Task: estimate the DFT-HSE06 result for Pb5(PO4)3Cl (lead chlorophosphate) (No. 176).
Answer: theoretical least direct gap 4.82 eV, theoretical band gap with spin-orbit coupling 4.17 eV and theoretical least direct gap with spin-orbit coupling 4.40 eV

Task: estimate the r²SCAN+SOC result for the (101) face of Ca2Mg3La (No. 123) (11.1 Å film).
Answer: surface energy 0.79 J/m2

Q: What does DFT-r2SCAN give for Pd7AgSb2 (No. 139)?
A: The states at the Fermi level is 0.34 per eV per atom.

Task: estimate the DFT-r2SCAN result for K2B12H12 (Fm-3) (at 600 K).
Answer: frequency below which heat is carried in 100 nm grains (90%) 98 cm-1

Q: What does BEEF-vdW give for ZnAl (R-3m)?
A: The theoretical band gap is 0.00 eV.

Q: What does DFT-PBEsol give for Li2Nb3O6 (No. 193)?
A: The formation energy is -2.50 eV/atom.

Task: estimate the DFT-r2SCAN result for Ba4LuRe2O12 (No. 166).
Answer: volume 14.4 Å³/atom

Q: What does r²SCAN+rVV10 give for Ba2Bi3Sb2 (No. 12)?
A: The field gradient Vzz (Ba) is -4.72 ×10²¹ V/m², the field gradient's asymmetry (Ba) is 0.51, the quadrupole coupling size (Ba) is 26.9 MHz, the highest NQR line (Ba) is 14.0 MHz, the field gradient Vzz (Sb) is -25.1 ×10²¹ V/m² and the field gradient's asymmetry (Sb) is 0.87.

Q: What does r²SCAN+rVV10 with HSE06 band edges give for Ge at the As position in alpha-arsenic tritelluride (site 4i at 0.29 0 0.86) (remark: further charges may be stable)?
A: The transition level above valence band (0/-1) is 0.09 eV and the transition level below conduction band (0/-1) is 0.67 eV.

Task: estimate the r²SCAN+rVV10 with HSE06 band edges result for the tetragonal AgYTe2(001)/trigonal germanium dioxide (10-11) heterointerface.
Answer: valence offset (film less substrate) 3.87 eV

Task: estimate the vdW-DF3-opt2 result for YZr2N3 (P-3m1).
Answer: formation energy -1.99 eV/atom

Task: estimate the DFT-r2SCAN result for BaIn4Sb2 (No. 12) (+0.75% shear strain between [001] and [010]).
Answer: density of states within about 0.2 eV of the Fermi level 0.260 states/eV per atom

Q: What does r²SCAN+rVV10 give for Ra2Cu2PuS5 (No. 12)?
A: The other spins edge below the valence band top is 0.09 eV and the other spins edge above the conduction band bottom is 1.17 eV.

Q: What does r²SCAN+rVV10 give for AlSbO3 (No. 148)?
A: The formation energy is -2.41 eV/atom.

Q: What does DFT-r2SCAN give for KNa2P3O9 (P-1)?
A: The magnetic moment is 0.00 μB/atom.

Q: What does r²SCAN with HSE06 band edges give for a Ca vacancy defect in Ca2Hf7O16 (No. 148)?
A: The transition level above valence band (+2/+1) is 0.56 eV, the transition level below conduction band (+2/+1) is 5.42 eV, the transition level above valence band (-1/-2) is 1.28 eV and the transition level below conduction band (-1/-2) is 4.70 eV.

Task: estimate the DFT-r2SCAN result for NaLiAg2HfS4 (No. 111) (+2% biaxial strain in the (001) plane, other dimensions held).
Answer: lowest optical phonon at the zone centre (negative if imaginary) 39.50 cm⁻¹, mean electronic relative permittivity 3.986, long-wavelength refractive index (mean over directions) 1.996 and birefringence (extraordinary less ordinary index) -0.182

Q: What does DFT-r2SCAN give for La2SiO4(CN2) (No. 14)?
A: The electronic permittivity is 3.87, the ionic permittivity is 11.5, the refractive index is 1.97, the birefringence is 0.149, the reflectance below the gap is 0.106 and the electronic polarisability is 15.7 Å³ per formula unit.

Q: What does r²SCAN+rVV10 give for a-La0.53Al0.29Sr0.18O1.41 (remark: a learned potential made the glass; this method failed its lab check; its conductivities tend to be low)?
A: The Allen-Feldman thermal conductivity at 300 K is 0.704 W/(m K) and the thermal diffusivity at 300 K is 0.338 mm²/s.

Q: What does r²SCAN+U shifted to the HSE06 gap give for Fr3UF7 (No. 8)?
A: The refractive index at 589 nm (at 15° from a) is 1.53, the refractive index at 589 nm (at 25° from c) is 1.53 and the refractive index at 589 nm (along b) is 1.54.

Q: What does DFT-r2SCAN give for Fe2Co2Ni2GaAl (No. 115)?
A: The highest NQR line (Al) is 0.060 MHz.

Q: What does r²SCAN+rVV10 give for Sr2BiTe (No. 63)?
A: The theoretical band gap is 0.00 eV.

Task: estimate the DFT-r2SCAN result for TiNbPt6 (No. 123).
Answer: resistivity times mean free path along worst axis 16.6 ×10⁻¹⁶ Ω m²

Q: What does HSE06+SOC give for free holes in Li2BaMg2Si2 (No. 166)?
A: The Seebeck coefficient at 600 K (doping 1e+18 per cm³) is -34 μV/K, the Seebeck coefficient at 600 K (doping 1e+19 per cm³) is -18 μV/K, the Seebeck coefficient at 600 K (doping 1e+20 per cm³) is 96 μV/K and the Seebeck coefficient at 600 K (doping 1e+21 per cm³) is 50 μV/K.